Crystal, Space group, System, Method, Remark, Surface energy [J/m²]
(11-20) Fe5Si surface, "P-3m1, #164", -, r²SCAN, -, 2.27
(20-21) Sc3S2 surface, "P6_3mc, #186", -, r2SCAN+rVV10, -, 1.14
(100) Zn4MnSe4S surface, "Imm2, #44", -, r²SCAN, -, 0.47
KBaBiWO6, F-43m, (111) surface, r²SCAN, may be polar, 1.16
(010) Ho2Rh3Sn5 surface, "Cmc2_1, #36", -, r²SCAN, -, 1.03
(100) cubic VFeSb surface, -, "top layer half a plane of Fe, then VSb", r²SCAN, -, 1.53
Y-124 (Y-124), -, "(110) facet, top layer CuO, then O", r²SCAN, -, 1.04
Mn3Ni12Sb, Im-3m, (111) surface, r²SCAN, -, 1.94
Ba2CaF6, Immm, "(010) surface, 11.9 Å film", PBEsol, -, 1.20
Y3GaN2, P63/mmc, (0001) surface, r²SCAN, -, 1.60
(010) Pb8Sn7TaTe16 surface, "Cm, #8", -, r2SCAN+rVV10, -, 0.40
(110) NaSn2S3 surface, "Immm, #71", -, RPBE, -, 0.03
(001) IrCo surface, "Pnma, #62", slab thickness = 10.3 Å, PET-OMat-S (machine-learned potential), -, 2.66
Ag2PbS3, Cmc21, (110) surface, r²SCAN, -, 0.08
chromium monosulfide (CrS), "P6_3/mmc, #194", (10-10) facet, r²SCAN, -, 0.56
AgAuS4, P2/c, "(010) surface, ending in Ag over 2 S", r²SCAN, -, 0.22
Cu2AlBSe4, I-4, "(100) surface, 5.4 Å film", HSE06, "doubtful: the cells may differ in a second way, such as a distortion that only some of them made, so their differences needn't come from the stated change", 0.69
(110) Be2GeSiN4 surface, "I-4, #82", -, r²SCAN, -, 2.51
(201) α-tellurium dioxide surface, -, -, r2SCAN+rVV10, -, 0.66
(310) ordered Hf0.2Zr0.8N surface, "I4/m, #87", "top layer HfZr4N5, then HfZr4N5", r²SCAN, -, 1.58
(100) LaSbS surface, "P4/nmm, #129", "top layer LaSbS, then LaSbS", r2SCAN+rVV10, -, 0.95
(104) CaNb2Ir2 surface, "I4/mmm, #139", -, r2SCAN+rVV10, -, 2.05
lithium aluminum selenide (LiAlSe2), "I-42d, #122", (211) facet, r²SCAN, -, 0.63
(01-13) ordered Ga0.5Al0.5N surface, "P3m1, #156", -, r²SCAN, -, 2.73